DFT results

KLi2Sb in Fm-3m | PBEsol | lowest optical-branch frequency at the BZ center (negative for an imaginary mode) 123.5 cm-1 | ⟨ε∞⟩ 8.279 | zero-frequency electronic refractive index (directional average) 2.877 | Δn (ne − no) 0.000